First-principles data

## amorphous Si$_{44}$B$_{31}$C$_{20}$H$_{5}$ (ρ = 1.994 g/cm³)
r2SCAN+rVV10 results
remark: a learned potential made the glass
Young's modulus: 112.793 GPa
mean bond length: 2.000 Å
formation energy: 0.392 eV/atom
pressure: -4.611 GPa

## amorphous Si40C35N25 at 2.346 g/cm³
r2SCAN+rVV10 results
remark: a learned potential made the glass
Young's modulus: 168.272 GPa
mean coordination: 3.397
mean bond length: 1.805 Å
formation energy: -0.079 eV/atom
pressure: -6.287 GPa

## amorphous Si81N19 at 2.413 g/cm³
r2SCAN+rVV10 results
remark: a learned potential made the glass
Young's modulus: 135.213 GPa
mean coordination: 3.787
mean bond length: 2.189 Å
formation energy: -0.106 eV/atom
pressure: -1.463 GPa

## amorphous Si56H27C17 at 2.148 g/cm³
r2SCAN+rVV10 results
remark: a learned potential made the glass
Young's modulus: 100.367 GPa
mean bond length: 2.170 Å
formation energy: 0.171 eV/atom
pressure: 0.027 GPa

## Sr$_{2}$Au$_{3}$Ga$_{4}$Sn (#115)
r2SCAN results
Young's modulus: 62.2 GPa
Poisson ratio: 0.36
density: 8.77 g/cm³
hydrostatic bulk modulus: 71.2 GPa

## amorphous Si$_{62}$C$_{38}$ (ρ = 2.280 g/cm³)
r2SCAN+rVV10 results
remark: a learned potential made the glass
Young's modulus: 144.403 GPa
mean bond length: 2.032 Å
formation energy: 0.317 eV/atom
pressure: -6.190 GPa

## La$_{2}$YPd$_{4}$Ge$_{3}$ (#115)
r2SCAN results
Young's modulus: 58.2 GPa
Poisson ratio: 0.40
density: 8.03 g/cm³
hydrostatic bulk modulus: 98.5 GPa
longitudinal sound speed: 3.97 km/s
transverse sound speed: 1.61 km/s

## rutile NbO2 (P42/mnm)
r2SCAN results
Young's modulus: 268 GPa

## amorphous Si$_{59}$O$_{5}$H$_{36}$ (at.%, ρ = 1.807 g/cm³)
r2SCAN+rVV10 results
remark: a learned potential made the glass
Young's modulus: 49.517 GPa
mean coordination: 3.836
mean bond length: 2.281 Å
formation energy: -0.047 eV/atom
pressure: 0.777 GPa